DFT results

r2SCAN meta-GGA predicts that intermetallic FeCo2 (I4/mmm, tetragonal) has a states at the Fermi level of 0.68 per eV per atom.

r2SCAN meta-GGA predicts that intermetallic SrRh6Sn6 (Immm, orthorhombic) has a states at the Fermi level of 0.30 per eV per atom.

r2SCAN meta-GGA predicts that LiAc2Pt4Si3 (lithium actinium platinum silicide) (P-4m2, tetragonal) has a states at the Fermi level of 0.50 per eV per atom.

r2SCAN meta-GGA gives Ba2MgCu3As4 (barium magnesium copper arsenide) (P-4m2, tetragonal) a states at the Fermi level of 0.15 per eV per atom.

r2SCAN meta-GGA gives intermetallic Ti4Pd3Au2 (C2/m, monoclinic) a states at the Fermi level of 0.64 per eV per atom.

r2SCAN meta-GGA predicts that BaCa2Ga2 (I4/mmm) has a states at the Fermi level of 0.85 per eV per atom.

r2SCAN meta-GGA gives intermetallic Y4MgAl12 (Im-3m, cubic) a states at the Fermi level of 0.46 per eV per atom.

r2SCAN meta-GGA gives intermetallic LuCuGa2 (Cmcm, orthorhombic) a states at the Fermi level of 0.35 per eV per atom.

r2SCAN meta-GGA gives Sr3AgO4 (strontium silver oxide) (P4/mmm, tetragonal) a states at the Fermi level of 0.10 per eV per atom.

r2SCAN meta-GGA predicts that TaRu4Ga3 (I4/mmm) has a states at the Fermi level of 0.46 per eV per atom.

r2SCAN meta-GGA gives V4GaC2As (P-6m2, hexagonal) a states at the Fermi level of 0.52 per eV per atom.

r2SCAN meta-GGA predicts that CaAu3Si2 (C2/m) has a states at the Fermi level of 0.34 per eV per atom.

r2SCAN meta-GGA gives high-temperature LaIr2Si2 a states at the Fermi level of 0.54 per eV per atom.

r2SCAN+rVV10 gives Ba3Ag2Zn2Sb4 (P-3m1) a states at the Fermi level of 0.049 per eV per atom.

r2SCAN meta-GGA predicts that intermetallic BaMg2Au (Cmcm, orthorhombic) has a states at the Fermi level of 0.57 per eV per atom.

r2SCAN meta-GGA gives GdYbAgS3 (gadolinium ytterbium silver sulfide) (C2/m, monoclinic) a states at the Fermi level of 0.41 per eV per atom.

r2SCAN meta-GGA gives intermetallic La2RhPt3Sn4 (P-4m2, tetragonal) a states at the Fermi level of 0.56 per eV per atom.

r2SCAN meta-GGA gives Sc4CS2 (Cmmm, orthorhombic) a states at the Fermi level of 0.45 per eV per atom.

r2SCAN meta-GGA gives La2Cu4GaGe3 (lanthanum copper gallium germanide) (P-4m2, tetragonal) a states at the Fermi level of 0.37 per eV per atom.

r2SCAN meta-GGA predicts that Sc2Ir3Al9 (Cmcm) has a states at the Fermi level of 0.33 per eV per atom.

r2SCAN meta-GGA gives intermetallic Ru2Rh2Pt (P-3m1, trigonal) a states at the Fermi level of 0.95 per eV per atom.

r2SCAN meta-GGA gives Zr3Co4Ga2 (C2/m) a states at the Fermi level of 0.67 per eV per atom.

r2SCAN meta-GGA predicts that CuAu3Zn2 (Cmmm) has a states at the Fermi level of 0.26 per eV per atom.

r2SCAN meta-GGA predicts that InIr4Se8 (indium iridium selenide) (F-43m, cubic) has a states at the Fermi level of 0.64 per eV per atom.